DFT results

RbV5S8 (space group Cm) by r²SCAN+U and HSE06 -> largest longitudinal e 0.97 C/m², largest longitudinal d 8.4 pC/N, largest shear d 10.8 pC/N, size of hydrostatic d 15.1 pC/N, largest longitudinal g 59.1 mV m/N, largest thickness coupling k2 5.2 %
As4Ga4HgSe (space group R3m) by r²SCAN+rVV10 and r²SCAN -> largest longitudinal e 0.24 C/m², largest longitudinal d 2.5 pC/N, largest shear d 5.4 pC/N, size of hydrostatic d 0.9 pC/N, largest longitudinal g 18.3 mV m/N, largest thickness coupling k2 0.3 %
half-Heusler CoSnTa by r2SCAN -> largest longitudinal e 1.40 C/m², largest longitudinal d 8.4 pC/N, largest shear d 14.5 pC/N, size of hydrostatic d 0.0 pC/N, largest longitudinal g 30.1 mV m/N, largest thickness coupling k2 2.5 %
AlCo2Nb2Sb (space group I-42d) by r2SCAN -> largest longitudinal e 1.11 C/m², largest longitudinal d 6.5 pC/N, largest shear d 11.4 pC/N, size of hydrostatic d 0.0 pC/N, largest longitudinal g 20.6 mV m/N, largest thickness coupling k2 1.4 %
double perovskite CaMnO6Ti2 (space group P42mc) by r²SCAN+U and HSE06 -> largest longitudinal e 4.73 C/m², largest longitudinal d 22.9 pC/N, largest shear d 21.0 pC/N, size of hydrostatic d 12.0 pC/N, largest longitudinal g 47.5 mV m/N, largest thickness coupling k2 18.4 %
CdNa2S4Sn (space group I-4) by r²SCAN+rVV10 and r²SCAN -> largest longitudinal e 0.49 C/m², size of hydrostatic d 0.0 pC/N, largest thickness coupling k2 6.9 %, largest shear thickness coupling k2 34.6 %, largest clamped film e31f 1.09 C/m², largest harvesting figure 13.5 GPa
MgGa2Se4 (space group I-4) by r²SCAN+rVV10 and r²SCAN -> largest longitudinal e 0.17 C/m², largest longitudinal d 2.9 pC/N, largest shear d 7.6 pC/N, size of hydrostatic d 0.0 pC/N, largest longitudinal g 37.3 mV m/N, largest thickness coupling k2 0.5 %
FeO6SbTi (space group P42nm) by r²SCAN+U and HSE06 -> largest longitudinal e 0.38 C/m², largest longitudinal d 1.3 pC/N, largest shear d 2.5 pC/N, size of hydrostatic d 1.6 pC/N, largest longitudinal g 5.5 mV m/N, largest thickness coupling k2 0.2 %